First-principles data

According to r2SCAN+U, BeV₄O₉ in P4/n has a largest altermagnetic band splitting of 0.22 eV, an average altermagnetic (AM) splitting of opposite-spin bands of 0.053 eV and an energy of the lowest non-altermagnetic order relative to the lowest altermagnetic order of 0.0 meV per magnetic atom.